| crystal | space group | functional | entropy at 298.15 K [J/(mol K)] |
|---|---|---|---|
| ScYN2 | P4/nmm | r²SCAN | 75.64 |
| hexagonal BaAgP | P-6m2, No. 187 | PBEsol | 119.97 |